First-principles data

Task: estimate the r2SCAN+rVV10 with HSE06 band edges result for the NaInS₂(101̄4) (R3̄m)/Si(110) (Fd3̄m) interface, fit 2.
Answer: VBO (NaInS₂ − Si) -1.93 eV and CBO (NaInS₂ − Si) -0.238 eV